Calculated properties

According to r2SCAN with spin–orbit coupling, ordered CuAlTe$_{1.5}$Se$_{0.5}$ (space group C2, #5) has a undoped carriers of each sign (900 K) of 7.8e+15 per cm³.